Calculated properties

According to DFT (PBEsol), MgNiSi [P4/nmm] has an E_form of -0.4 eV per atom.